BaIn2O4 (P2_1/c, monoclinic), chlorine substituting for oxygen (ClO), 4e site, x = 0.09, y = 0.69, z = 0.45, in the growth limit that most favours the defect | r2SCAN with HSE06 band edges (remark: further charges may be stable) | formation energy with Fermi level at valence band top (charge 0) 2.22 eV
As4In2MgSn (I-42m, tetragonal), magnesium vacancy (VMg) | r2SCAN+rVV10 with HSE06 band edges (remark: further charges may be stable) | transition level above valence band (+2/-2) 0.32 eV | transition level below conduction band (+2/-2) 0.60 eV